Simulation summary

Formula  Space group  Functional  Result
rhombohedral BTO  -  PET-OMAD-S+D3(BJ) (machine-learned potential)  unit cell volume (hexagonal axes) 186.1 Å³; number of formula units Z 3; volume per atom 12.41 Å³
TiGeSi  Cmmm  DFT (PBEsol)  unit cell volume 178.1 Å³; number of formula units Z 4
wurtzite indium phosphide  P63mc, no. 186  CHGNet 0.3.0 (machine-learned potential)  cell volume (Z = 2) 105.7 Å³
InGaN2  P-4m2, no. 115  DFT (PBEsol)  unit-cell volume 53.37 Å³; number of formula units Z 1
Na2Cu2ZrSe4  C2/m  r2SCAN meta-GGA  unit cell volume (Z = 2) 376.7 Å³
cadmium metastannate (CdSnO3)  C2/m, no. 12  r2SCAN meta-GGA  unit-cell volume (Z = 4) 274.0 Å³
Sc7Ni2Te2  Imm2, no. 44  SevenNet-l3i5 (machine-learned potential)  unit cell volume 473.4 Å³; number of atoms in the cell 22
TiGe  P63/mmc  PET-OMAD-S (machine-learned potential)  conventional cell volume 83.72 Å³; number of atoms in the cell 4
Ti3RuZn2  P4/mmm, no. 123  r2SCAN meta-GGA  volume of the unit cell 89.60 Å³; number of formula units Z 1
Pb3GeO8  Immm, no. 71  r2SCAN meta-GGA  cell volume 307.9 Å³; number of atoms in the cell 24; volume per atom 12.83 Å³
LiIn2AsS2  I-4m2, no. 119  DFT (PBEsol)  unit cell volume 290.3 Å³; number of atoms in the cell 12; volume per atom 24.19 Å³
MgLi2SiTe4  I-42m, no. 121  PET-OMat-S+D3(BJ) (machine-learned potential)  conventional cell volume 463.8 Å³; number of formula units Z 2
(NS2F4)(AsF6)  P21, no. 4  r²SCAN+D4  conventional cell volume (Z = 2) 423.6 Å³; volume per atom 15.13 Å³
MgIn2SiO6  I4/m, no. 87  DFT-LDA  volume of the conventional unit cell (20 atoms) 194.4 Å³
Ag2ZnVTe4  I-4, no. 82  HSE06 hybrid DFT  cell volume V (Z = 2) 491.7 Å³; volume per atom 30.73 Å³
HfZrN2  P3m1, no. 156  DFT (PBE)  conventional cell volume (12 atoms) 143.2 Å³
YAgSe2  P-3m1, no. 164  r2SCAN meta-GGA  unit cell volume (4 atoms) 96.48 Å³
MgHg4Se4Te  I-4m2, no. 119  r2SCAN meta-GGA  unit cell volume 601.0 Å³; number of formula units Z 2; volume per atom 30.05 Å³
BeCdSe2  I-42d, no. 122  DFT (PBEsol)  cell volume V 347.3 Å³; number of formula units Z 4
Lu4In2O9  Pmm2  HSE06 hybrid DFT  unit cell volume 208.8 Å³; number of formula units Z 1
NbPtSi2  P4/nmm, no. 129  PET-OMat-S (machine-learned potential)  conventional cell volume 124.4 Å³; number of atoms in the cell 8
Sr3NbAs4  Pnma, no. 62  r²SCAN+rVV10  unit-cell volume (Z = 4) 894.4 Å³; volume per atom 27.95 Å³
Be2ZnCdSi4P8  C2, no. 5  PET-OMat-S (machine-learned potential)  volume of the conventional unit cell 601.8 Å³; number of formula units Z 2
CsRbK2Ca4Sb4  I4mm, no. 107  SevenNet-l3i5 (machine-learned potential)  unit cell volume 989.1 Å³; number of formula units Z 2